## β-Ga2O3, F_{O}-C_{O} complex
HSE results
transition level ε(+/-) measured from the VBM: 3.14 eV
transition level ε(+/-) measured down from the CBM: 1.05 eV

## CuMnHf4 (P4/mmm)
r²SCAN results
(ρλ)_max (worst transport axis): 36.3 ×10⁻¹⁶ Ω m²
transport spin polarization Pt: 0.0 %